[r2SCAN] BiInSe2 (C2): volume of the unit cell (Z = 8) = 1051 Å³